[r²SCAN+rVV10] Cs₂RbKI₄ [P2/m, #10]: occupation n_5p per I atom = 5.8, barycentre of the filled part of the I 5p band referenced to the valence band edge Ev = -0.42 eV
[DFT (r2SCAN)] YRhZn11 [C2/m]: occupation n_4d per Y atom = 2.9, DOS-weighted average of E − EF over occupied Y 4d states = -2.21 eV, occupation n_4d per Rh atom = 8.8, DOS-weighted average of E − EF over occupied Rh 4d states = -2.58 eV, occupation n_3d per Zn atom = 10, DOS-weighted average of E − EF over occupied Zn 3d states = -7.64 eV